Simulation summary

## Fm-3m DyH2(111) on Im-3m Nb(110)
r2SCAN+rVV10 results
work of separation per unit area: 2.29 J/m2
shortest interfacial contact distance: 1.99 Å
contact potential difference V_CPD: -1.75 eV

## barium platinum germanide BaPt2Ge2 [C2/m]
r2SCAN meta-GGA results
elastic stiffness C44: 8.1 GPa
elastic stiffness C55: 36.2 GPa
elastic stiffness C66: 52.0 GPa
elastic stiffness C15: 12.2 GPa
elastic stiffness C25: 0.5 GPa
elastic stiffness C35: -4.6 GPa

## Lu5Ge3C [P63/mcm]
r2SCAN meta-GGA results
optical absorption per unit volume of a small spherical particle in water between 400 and 700 nm: 14 μm²/μm³
optical absorption per unit volume of a small spherical particle in water between 700 and 1350 nm: 5.7 μm²/μm³

## thorium copper phosphide ThCu2P2 [P-3m1]
r2SCAN+rVV10 results
calculated density: 7.82 g/cm^3
energy relative to competing phases: 37 meV atom⁻¹
energy of cohesion: 5.21 eV/atom

## fct iron platinum
optB88-vdW results
lowest zone-center optical phonon frequency (negative if imaginary): 152.5 cm⁻¹

## strontium hafnium tin oxide Sr2HfSnO6 [P21/c], at 600 K
r2SCAN meta-GGA results
frequency below which phonons contribute 50% of κL in 100 nm grains: 73 cm⁻¹
frequency below which phonons contribute 90% of κL in 100 nm grains: 338 cm⁻¹

## indium aluminum oxide InAlO3 [R-3]
r2SCAN+SOC results
r2SCAN band gap with spin-orbit coupling: 3.35 eV

## Cs2LiTlF6 [Fm-3m]
r2SCAN meta-GGA results
calculated density: 5.83 g/cm^3
energy relative to competing phases: 19 meV atom⁻¹
energy of cohesion: 3.71 eV/atom

## Sc2TiNi4Ge4 [Immm]
r2SCAN meta-GGA results
mean Sc Bader volume: 10.5 Å³
mean Ti Bader volume: 11.4 Å³
mean Ni Bader volume: 13.3 Å³
mean Ge Bader volume: 18.6 Å³

## titanium tantalum germanide Ti2Ta3Ge3 [P63/mcm]
r2SCAN meta-GGA results
unscreened free-carrier plasma energy ħω_p: 2.90 eV
minimum unscreened ħω_p over polarizations: 1.98 eV
position of the lowest plasmon resonance: 20.09 eV
absorptance averaged over the solar spectrum in the opaque limit: 47 %
VLT (10 nm film): 19 %
width of the hyperbolic region: 0.00 eV

## Ag-Cu-Sn compound AgCu2Sn2 [P-6m2]
DFT-LDA results
DOS near EF (about ±0.2 eV): 0.371 states/eV per atom

## Nb-V-Sn compound NbV2Sn [Ama2]
r2SCAN meta-GGA results
5p-projected electron count per Sn site in the occupied bands: 3.1
tin 5p band centre (filled states only, Fermi level at zero): -3.34 eV

## Sr6ScGa(BO3)6 [R-3]
r2SCAN meta-GGA results
B-site electron polaron level below the conduction band edge: 0.00 eV

## mercury zinc selenide Hg2ZnSe3 [P3m1], at 8 GPa
HSE06 hybrid DFT results
calculated minimum vertical band gap: 0.593 eV

## calcium molybdenum oxide Ca2Mo3O8 [P63mc], at 600 K
r2SCAN+U results
a-axis lattice thermal conductivity: 3.9 W m-1 K-1
lattice thermal conductivity along the b axis: 3.9 W m-1 K-1
κ_lat (c axis): 2.4 W m-1 K-1

## AgInTeSe [I212121]
AMSET without the carriers' screening of phonons (r2SCAN's bands fitted to HSE06's, with spin-orbit coupling) results
Fröhlich scattering fraction for holes in the impurity-free crystal at 600 K: 91 %
ratio of the maximum p-type power factor along the best axis to the worst-axis power factor at the same carrier concentration (AMSET, 600 K): 1.1
peak thermoelectric power factor (PF) for holes along the most favorable axis calculated with AMSET at 600 K: 14.0 μW/(cm K²)
σ (p = 10¹⁹ cm⁻³, 600 K, AMSET): 35 S/cm
AMSET carrier mobility at a p-type doping level of 10¹⁹ cm⁻³ and T = 600 K: 22 cm² V⁻¹ s⁻¹

## Sc2AsTe [R3m]
r2SCAN meta-GGA results
(ρλ)_max (worst transport axis): 72.9 ×10⁻¹⁶ Ω m²

## Si5C [I-4m2]
vdW-DF3-opt2 results
formation energy per atom: 0.22 eV/atom

## calcium zinc arsenide Ca2ZnAs2 [Ibam]
r2SCAN shifted to the HSE06 gap results
calculated absorption onset relative to the band gap: 0.84 eV
threshold energy for direct absorption of 10 per micrometer: 2.51 eV
α at 589 nm (direct transitions only): 2.2 per μm
limiting efficiency of a 0.5-micrometre-thick solar cell based on the direct absorption spectrum: 12.3 %

## titanium gold carbide Ti4AuC3 [P63/mmc]
r2SCAN meta-GGA results
lightness in the CIE L*a*b* color space: 74
CIELAB a*: 8
CIELAB yellow-blue coordinate b*: 0.00
CIE 1976 a,b chroma: 8

## cesium hexabromotungstate(V) [R-3m], +4.5% biaxial strain in the (0001) plane, other dimensions held
DFT-LDA results
calculated E_gap: 0.00 eV

## LaPtPO [P4/nmm]
r2SCAN meta-GGA results
mean La Bader volume: 19.5 Å³
mean Pt Bader volume: 20.0 Å³
mean P Bader volume: 19.1 Å³
mean O Bader volume: 13.8 Å³

## zinc beryllium sulfide ZnBeS2 [Pna21]
r2SCAN meta-GGA results
shortest Be–S bond length: 2.11 Å
shortest Zn–S bond length: 2.32 Å

## Dy2O3 [Ia-3]
vdW-DF2 results
formation energy per atom: -3.92 eV/atom
experiment: formation enthalpy = -3.86 eV/atom